First-principles data

Q: What does r2SCAN+U, harmonic, at constant volume give for BO₄V (space group P3₁21) (element: V)?
A: The harmonic isochoric heat capacity at 298 K from r2SCAN with a Hubbard U correction is 90.6 J/(mol K).

Q: What does harmonic phonons (r2SCAN+U, with PBEsol+U's Born charges) give for TiO (space group I4/mmm)?
A: The harmonic isochoric heat capacity at 298 K from r2SCAN with a Hubbard U correction is 40.6 J/(mol K) and the r2SCAN+U lattice heat capacity per unit volume at 298 K in the harmonic approximation is 3.17 MJ/(m³·K).
Experimentally, TiO (α) has a heat capacity of 9.55 cal/(mol K) (298 K).

Q: What does r2SCAN+U, harmonic, at constant volume give for lanthanum thulium copper oxide (La₃TmCu₂₈O₄₈) (space group Fm-3) (element: Tm)?
A: The harmonic isochoric heat capacity at 298 K from r2SCAN with a Hubbard U correction is 1512 J/(mol K).